Calculated properties

Calculations on substitutional Pd on the In site in In40O60 glass (mean over sites) with DFT-HSE06 (remark: this method failed its lab check; a learned potential made the glass; only 2 of 6 sites gave a value) yield an effective U for charge state -2 of 0.44 eV.
Calculations on Ag at an interstitial site in Si33.33O66.67 glass (mean over sites) with DFT-HSE06 (remark: this method failed its lab check; a learned potential made the glass; HSE06 spreads holes too much in silica) yield an effective U for charge state +1 of 5.81 eV and an effective U for charge state 0 of 1.47 eV.
With DFT-HSE06, we obtain for N at an interstitial site in Te33.33O66.67 glass (mean over sites) (remark: this method failed its lab check; a learned potential made the glass) an effective U for charge state 0 of 0.07 eV, an effective U for charge state -1 of 0.82 eV and an effective U for charge state -2 of -1.59 eV.
Calculations on Ir on Al's site in amorphous HfAl2O5 (mean over sites) with DFT-HSE06 (remark: this method failed its lab check; a learned potential made the glass) yield an effective U for charge state +1 of 0.83 eV, an effective U for charge state 0 of 1.28 eV and an effective U for charge state -1 of 0.39 eV.